Y3FeCo8 intermetallic (space group R-3m, no. 166) | DFT (r2SCAN) | Vzz(Fe): -3.30 ×10²¹ V/m² | iron electric field gradient (EFG) asymmetry parameter: 0.00
BaPt2Si4 (space group I4/mmm) | DFT (r2SCAN) | Vzz(Ba): -2.67 ×10²¹ V/m² | barium electric field gradient (EFG) asymmetry parameter: 0.00 | magnitude of the Ba quadrupole coupling constant: 15.3 MHz | frequency of the uppermost Ba NQR line: 7.63 MHz | Vzz(Si): 1.33 ×10²¹ V/m²
cesium zirconium fluoride (CsZrF5) (space group P4/mmm, no. 123) | DFT (r2SCAN) | Vzz(Cs): -5.32 ×10²¹ V/m² | cesium electric field gradient (EFG) asymmetry parameter: 0.00 | magnitude of the Cs quadrupole coupling constant: 0.441 MHz | frequency of the uppermost Cs NQR line: 0.094 MHz | Vzz(Zr): 16.1 ×10²¹ V/m² | zirconium electric field gradient (EFG) asymmetry parameter: 0.00
C7H5Cl2O2Re (space group P21/m) | r²SCAN+rVV10 | Vzz(Re): 18.8 ×10²¹ V/m² | rhenium electric field gradient (EFG) asymmetry parameter: 0.36 | magnitude of the Re quadrupole coupling constant: 884 MHz | frequency of the uppermost Re NQR line: 259 MHz | Vzz(O): -0.89 ×10²¹ V/m² | oxygen electric field gradient (EFG) asymmetry parameter: 0.91
lanthanum nickel palladium carbide (La2NiPdC) (space group P4/mmm, no. 123) | DFT (r2SCAN) | Vzz(La): -30.1 ×10²¹ V/m² | lanthanum electric field gradient (EFG) asymmetry parameter: 0.22 | magnitude of the La quadrupole coupling constant: 150 MHz | frequency of the uppermost La NQR line: 32.0 MHz | Vzz(Ni): -6.39 ×10²¹ V/m² | nickel electric field gradient (EFG) asymmetry parameter: 0.00
BaCaMg2Pd intermetallic (space group P4/mmm, no. 123) | DFT (r2SCAN) | Vzz(Ca): -4.48 ×10²¹ V/m² | calcium electric field gradient (EFG) asymmetry parameter: 0.00 | magnitude of the Ca quadrupole coupling constant: 4.42 MHz | frequency of the uppermost Ca NQR line: 0.947 MHz
ScY2CSb (space group P4/mmm, no. 123) | DFT (r2SCAN) | Vzz(C): -0.22 ×10²¹ V/m² | carbon electric field gradient (EFG) asymmetry parameter: 0.00 | Vzz(Sb): -8.35 ×10²¹ V/m² | antimony electric field gradient (EFG) asymmetry parameter: 0.00 | magnitude of the Sb quadrupole coupling constant: 110 MHz | frequency of the uppermost Sb NQR line: 32.9 MHz
Pd2Pt3Al3 intermetallic (space group Immm, no. 71) | DFT (r2SCAN) | Vzz(Pd): -4.94 ×10²¹ V/m² | palladium electric field gradient (EFG) asymmetry parameter: 0.71 | magnitude of the Pd quadrupole coupling constant: 78.8 MHz | frequency of the uppermost Pd NQR line: 21.9 MHz